DFT results

- intermetallic HoNiGa₂ [Cmcm]: r2SCAN meta-GGA interband ε2 at 0.5 eV 44, interband ε2 at 0.75 eV 27, interband ε2 at 1 eV 21, interband ε2 at 1.25 eV 24, interband ε2 at 1.5 eV 27, interband ε2 at 2 eV 22
- Sc₂VC₃ (scandium vanadium carbide) [Pbam]: r2SCAN meta-GGA interband ε2 at 3 eV 9.9, interband ε2 at 5 eV 9.1